Calculations on rutile TiO₂ (P4₂/mnm, tetragonal) with DFT (PBEsol) yield an average high-frequency dielectric constant of 7.957 and an isotropically averaged refractive index n(λ → ∞) of 2.821. Measurements on it find an electronic permittivity of 7 (rutile) and a refractive index of 2.584 (rutile, at 618 nm).